At the r²SCAN level, CaVSiO₄ in Pnma shows a volume of the conventional unit cell of 348.0 Å³ and a number of formula units Z of 4.